Computed values

crystal; symmetry; theory; result
Pt3In; P63/mmc; PBEsol; "unit cell volume 128.0 Å³; number of atoms in the cell 8"
TaNb3S8; C2/m; HSE06+D3(BJ); "unit cell volume (24 atoms) 426.2 Å³; volume per atom 17.76 Å³"